Computed values

| compound | symmetry | functional | remark | result |
|---|---|---|---|---|
| stannite Cu2HgSnSe4 | I-42m | r2SCAN + SOC | The undoped crystal's own electrons and holes change the coefficient by 10 μV/K or more up to 10¹⁹ per cm³ at 300 K, up to 10²⁰ at 600 K and up to 10²⁰ at 900 K, and the second set's often at heavier doping and lower temperature too. Those values, of which some even have their sign reversed, hang on the gap, and on giving electrons and holes the same relaxation time. r2SCAN can close a real gap | carrier concentration n = p in the undoped material at 300 K 3.8e+18 per cm³; carrier concentration n = p in the undoped material at 600 K 1.6e+19 per cm³; carrier concentration n = p in the undoped material at 900 K 4.1e+19 per cm³ |
| cubic LiAlGe | F-43m | HSE06 + SOC | - | carrier concentration n = p in the undoped material at 300 K 1.1e+16 per cm³; carrier concentration n = p in the undoped material at 600 K 1.1e+18 per cm³; carrier concentration n = p in the undoped material at 900 K 6.8e+18 per cm³ |
| monoclinic IrSi3P3 | P21 | r2SCAN + SOC | - | carrier concentration n = p in the undoped material at 900 K 1.6e+16 per cm³ |
| Nb4AlC3 | P63/mmc | HSE06 + SOC | - | carrier concentration n = p in the undoped material at 300 K 6.2e+21 per cm³; carrier concentration n = p in the undoped material at 600 K 6.2e+21 per cm³; carrier concentration n = p in the undoped material at 900 K 6.1e+21 per cm³ |
| tetragonal TlGaSe2 | I4/mcm | r2SCAN + SOC | The undoped crystal's own electrons and holes change the coefficient by 10 μV/K or more up to 10¹⁸ per cm³ at 600 K and up to 10¹⁹ at 900 K, and the second set's often at heavier doping and lower temperature too. Those values hang on the gap, and on giving electrons and holes the same relaxation time. r2SCAN usually makes a gap too narrow. HSE06 gives these bands a gap of 0.73 eV | carrier concentration n = p in the undoped material at 300 K 2.9e+14 per cm³; carrier concentration n = p in the undoped material at 600 K 1.8e+17 per cm³; carrier concentration n = p in the undoped material at 900 K 2e+18 per cm³ |
| hexagonal RbMo3Se3 | P63/m | r2SCAN + SOC | The undoped crystal's own electrons and holes change the coefficient by 10 μV/K or more up to 10²⁰ per cm³ at 300 K, up to 10²⁰ at 600 K and up to 10²⁰ at 900 K, and the second set's often at heavier doping and lower temperature too. Those values, of which some even have their sign reversed, hang on the gap, and on giving electrons and holes the same relaxation time. r2SCAN can close a real gap. HSE06 gives these bands no gap | carrier concentration n = p in the undoped material at 300 K 3.8e+19 per cm³; carrier concentration n = p in the undoped material at 600 K 6.4e+19 per cm³; carrier concentration n = p in the undoped material at 900 K 1.1e+20 per cm³ |
| CaBi4O9 | P2/c | r2SCAN + SOC | The undoped crystal's own electrons and holes change the coefficient by 10 μV/K or more up to 10¹⁸ per cm³ at 900 K, and the second set's often at heavier doping and lower temperature too. Those values hang on the gap, and on giving electrons and holes the same relaxation time. r2SCAN usually makes a gap too narrow. HSE06 gives these bands a gap of 2.13 eV | carrier concentration n = p in the undoped material at 900 K 8.1e+16 per cm³ |
| trigonal WMo3Te2Se6 | P3m1 | r2SCAN + SOC | The undoped crystal's own electrons and holes change the coefficient by 10 μV/K or more up to 10¹⁸ per cm³ at 600 K and up to 10²⁰ at 900 K, and the second set's often at heavier doping and lower temperature too. Those values, of which some even have their sign reversed, hang on the gap, and on giving electrons and holes the same relaxation time. r2SCAN usually makes a gap too narrow. HSE06 gives these bands a gap of 0.83 eV | carrier concentration n = p in the undoped material at 300 K 7.5e+14 per cm³; carrier concentration n = p in the undoped material at 600 K 6.3e+17 per cm³; carrier concentration n = p in the undoped material at 900 K 8.2e+18 per cm³ |
| hexagonal TbAgPb | P63mc | HSE | - | carrier concentration n = p in the undoped material at 300 K 3.7e+20 per cm³; carrier concentration n = p in the undoped material at 600 K 3.9e+20 per cm³; carrier concentration n = p in the undoped material at 900 K 4.2e+20 per cm³ |
| monoclinic Sr2SnTe2S2 | P21/m | r2SCAN + SOC | The undoped crystal's own electrons and holes change the coefficient by 10 μV/K or more up to 10¹⁸ per cm³ at 600 K and up to 10¹⁹ at 900 K, and the second set's often at heavier doping and lower temperature too. Those values, of which some even have their sign reversed, hang on the gap, and on giving electrons and holes the same relaxation time. r2SCAN usually makes a gap too narrow. HSE06 gives these bands a gap of 0.87 eV | carrier concentration n = p in the undoped material at 300 K 4.1e+14 per cm³; carrier concentration n = p in the undoped material at 600 K 2.1e+17 per cm³; carrier concentration n = p in the undoped material at 900 K 2.4e+18 per cm³ |
| hexagonal ScAuGe | P63mc | HSE06 + SOC | - | carrier concentration n = p in the undoped material at 300 K 1.6e+20 per cm³; carrier concentration n = p in the undoped material at 600 K 2.1e+20 per cm³; carrier concentration n = p in the undoped material at 900 K 2.8e+20 per cm³ |
| rhombohedral ordered Hg0.5Cd0.5Te | R3m | HSE06 + SOC | - | carrier concentration n = p in the undoped material at 300 K 2.9e+15 per cm³; carrier concentration n = p in the undoped material at 600 K 2.1e+17 per cm³; carrier concentration n = p in the undoped material at 900 K 1.2e+18 per cm³ |
| orthorhombic HfCoAs | Pnma | r2SCAN + SOC | The undoped crystal's own electrons and holes change the coefficient by 10 μV/K or more up to 10²¹ per cm³ at 300 K, up to 10²¹ at 600 K and up to 10²¹ at 900 K, and the second set's often at heavier doping and lower temperature too. Those values, of which some even have their sign reversed, hang on the overlap, and on giving electrons and holes the same relaxation time. r2SCAN can close a real gap. HSE06 gives these bands no gap | carrier concentration n = p in the undoped material at 300 K 1e+20 per cm³; carrier concentration n = p in the undoped material at 600 K 2.9e+20 per cm³; carrier concentration n = p in the undoped material at 900 K 6e+20 per cm³ |
| triclinic BaNpO4(OH)·H2O | P-1 | r2SCAN + SOC | The undoped crystal's own electrons and holes change the coefficient by 10 μV/K or more up to 10¹⁸ per cm³ at 900 K, and the second set's often at heavier doping and lower temperature too. Those values hang on the gap, and on giving electrons and holes the same relaxation time. r2SCAN usually makes a gap too narrow. HSE06 gives these bands a gap of 3.18 eV; The holes are so heavy that they may hop rather than move in bands, which the calculation assumes | carrier concentration n = p in the undoped material at 900 K 6.1e+17 per cm³ |
| anti-Ruddlesden–Popper Ca4Bi2O | - | r2SCAN + SOC | The undoped crystal's own electrons and holes change the coefficient by 10 μV/K or more up to 10¹⁸ per cm³ at 900 K, and the second set's often at heavier doping and lower temperature too. Those values hang on the gap, and on giving electrons and holes the same relaxation time. r2SCAN usually makes a gap too narrow. HSE06 gives these bands a gap of 0.87 eV | carrier concentration n = p in the undoped material at 300 K 1.5e+13 per cm³; carrier concentration n = p in the undoped material at 600 K 2.9e+16 per cm³; carrier concentration n = p in the undoped material at 900 K 5e+17 per cm³ |
| Rb2PdC2 | P-3m1 | r2SCAN + SOC | - | carrier concentration n = p in the undoped material at 900 K 1.4e+16 per cm³ |
| MgCdTe2 | P3m1 | HSE06 + SOC | - | carrier concentration n = p in the undoped material at 900 K 9.7e+15 per cm³ |
| monoclinic Na5GaGe2 | P21/m | HSE06 + SOC | - | carrier concentration n = p in the undoped material at 300 K 5.3e+15 per cm³; carrier concentration n = p in the undoped material at 600 K 6.8e+17 per cm³; carrier concentration n = p in the undoped material at 900 K 5e+18 per cm³ |
| tetragonal Ba8As5F | I-4 | HSE06 + SOC | - | carrier concentration n = p in the undoped material at 900 K 1.6e+16 per cm³ |
| hexagonal Sr2Zn2Sb2O | P63/mmc | r2SCAN + SOC | The undoped crystal's own electrons and holes change the coefficient by 10 μV/K or more up to 10¹⁸ per cm³ at 900 K, and the second set's often at heavier doping and lower temperature too. Those values hang on the gap, and on giving electrons and holes the same relaxation time. r2SCAN usually makes a gap too narrow. HSE06 gives these bands a gap of 0.94 eV | carrier concentration n = p in the undoped material at 600 K 2.5e+16 per cm³; carrier concentration n = p in the undoped material at 900 K 5.2e+17 per cm³ |
| tetragonal Pd5ZnSe | P4/mmm | HSE06 + SOC | - | carrier concentration n = p in the undoped material at 300 K 1.2e+21 per cm³; carrier concentration n = p in the undoped material at 600 K 1.3e+21 per cm³; carrier concentration n = p in the undoped material at 900 K 1.4e+21 per cm³ |
| orthorhombic TlCuZrS3 | Cmcm | HSE06 + SOC | - | carrier concentration n = p in the undoped material at 900 K 1.6e+16 per cm³ |